Crystal & Symmetry & Method & Remark & Result \\
\hline
Al3YGe3 & R-3, no. 148 & r²SCAN & - & volume of the unit cell (hexagonal axes) 919.4 Å³; number of atoms in the cell 42 \\
B4N3P & P3m1, no. 156 & PBE+D3(BJ) & doubtful: the cell may not be fully relaxed & volume of the unit cell 182.9 Å³; number of atoms in the cell 16 \\
Al7Cr & Fm-3m, no. 225 & r²SCAN & - & volume of the unit cell (Z = 4) 497.6 Å³ \\
Bi2LaLiCs2 & P-4m2, no. 115 & r²SCAN & - & volume of the unit cell (Z = 1) 262.3 Å³ \\
B2AlSb3 & I-4m2 & GGA-PBEsol & - & volume of the unit cell 256.8 Å³; number of formula units Z 2 \\
La3Pd4Zn4 & Immm & HSE & - & volume of the unit cell 458.0 Å³; number of formula units Z 2 \\
In3ScCa2O8 & Cm, no. 8 & SevenNet-0 (machine-learned potential) & - & volume of the unit cell (28 atoms) 360.5 Å³; volume per atom 12.88 Å³ \\
Ba5Se4Te & I4/m, no. 87 & PET-OMat-S (machine-learned potential) & - & volume of the unit cell (20 atoms) 776.5 Å³ \\